DFT results

Crystal & Symmetry & Case & Functional & Result \\
\hline
CoGeNiO$_{4}$ & Imma & at a temperature of 600 K & r²SCAN+U & κ$_{L}$ 13 W/m-K; lattice thermal conductivity κ$_{pure}$ of isotopically pure material 13 W/m-K; lattice thermal conductivity at a grain size of 100 nm 7.9 W/m-K; phonon thermal diffusivity 3.4 mm²/s; isochoric volumetric heat capacity 3.76 MJ/(m³ K); heat-capacity-weighted anharmonic linewidth-to-frequency ratio in percent 2.8 \\
GaRhRuTi & F$\bar{4}$3m & at a temperature of 300 K & r2SCAN meta-GGA & κ$_{L}$ 25 W/m-K; lattice thermal conductivity κ$_{pure}$ of isotopically pure material 28 W/m-K; lattice thermal conductivity at a grain size of 100 nm 17 W/m-K; phonon thermal diffusivity 9.1 mm²/s; isochoric volumetric heat capacity 2.75 MJ/(m³ K); heat-capacity-weighted anharmonic linewidth-to-frequency ratio in percent 0.30 \\
Ca$_{4}$F$_{5}$N & Immm & at a temperature of 300 K & r2SCAN meta-GGA & κ$_{L}$ 4.6 W/m-K; lattice thermal conductivity κ$_{pure}$ of isotopically pure material 4.6 W/m-K; lattice thermal conductivity at a grain size of 100 nm 3.8 W/m-K; phonon thermal diffusivity 1.9 mm²/s; isochoric volumetric heat capacity 2.42 MJ/(m³ K); heat-capacity-weighted anharmonic linewidth-to-frequency ratio in percent 2.6 \\
CrO$_{4}$Sn & C2/m & at a temperature of 600 K & r²SCAN+U & κ$_{L}$ 12 W/m-K; lattice thermal conductivity κ$_{pure}$ of isotopically pure material 13 W/m-K; lattice thermal conductivity at a grain size of 100 nm 9.1 W/m-K; phonon thermal diffusivity 3.5 mm²/s; isochoric volumetric heat capacity 3.50 MJ/(m³ K); heat-capacity-weighted anharmonic linewidth-to-frequency ratio in percent 2.8 \\
AlCrO$_{6}$Sn & P4$_{2}$nm & at a temperature of 600 K & r²SCAN+U & phonon thermal conductivity along the a axis 4.7 W/m-K; lattice thermal conductivity along the b axis 4.7 W/m-K; κ$_{ph}$ ∥ c 5.1 W/m-K \\
AlCuSeTe & I2$_{1}$2$_{1}$2$_{1}$ & at a temperature of 600 K & r2SCAN meta-GGA & phonon thermal conductivity along the a axis 2.2 W/m-K; lattice thermal conductivity along the b axis 2.2 W/m-K; κ$_{ph}$ ∥ c 2.3 W/m-K \\
F$_{7}$K$_{3}$Ni$_{2}$ & I4/mmm & at a temperature of 300 K & r²SCAN+U & κ$_{L}$ 2.7 W/m-K; lattice thermal conductivity κ$_{pure}$ of isotopically pure material 2.8 W/m-K; lattice thermal conductivity at a grain size of 100 nm 2.3 W/m-K; phonon thermal diffusivity 1.0 mm²/s; isochoric volumetric heat capacity 2.62 MJ/(m³ K); heat-capacity-weighted anharmonic linewidth-to-frequency ratio in percent 4.1 \\
MgHgS2 & I-42d & at 300 K & r2SCAN meta-GGA & phonon thermal conductivity along the a axis 1.1 W/m-K; lattice thermal conductivity along the b axis 1.1 W/m-K; κ$_{ph}$ ∥ c 1.2 W/m-K \\
O$_{8}$V$_{3}$Zn$_{2}$ & P1 & at a temperature of 300 K & r²SCAN+U & phonon thermal conductivity along the a axis 8.5 W/m-K; lattice thermal conductivity along the b axis 7.6 W/m-K; κ$_{ph}$ ∥ c 9.0 W/m-K \\
magnesium selenate & Cmcm & at a temperature of 300 K & r2SCAN meta-GGA & κ$_{L}$ 8.7 W/m-K; lattice thermal conductivity κ$_{pure}$ of isotopically pure material 8.8 W/m-K; lattice thermal conductivity at a grain size of 100 nm 6.3 W/m-K; phonon thermal diffusivity 3.6 mm²/s; isochoric volumetric heat capacity 2.43 MJ/(m³ K); heat-capacity-weighted anharmonic linewidth-to-frequency ratio in percent 1.8 \\
barium zinc oxide & Cmcm & at a temperature of 600 K & r2SCAN meta-GGA & phonon thermal conductivity along the a axis 2.9 W/m-K; lattice thermal conductivity along the b axis 1.9 W/m-K; κ$_{ph}$ ∥ c 2.3 W/m-K \\
CuP4Se4I & Cmce & at 300 K & r²SCAN+rVV10 & phonon thermal conductivity along the a axis 1.3 W/m-K; lattice thermal conductivity along the b axis 0.45 W/m-K; κ$_{ph}$ ∥ c 0.86 W/m-K \\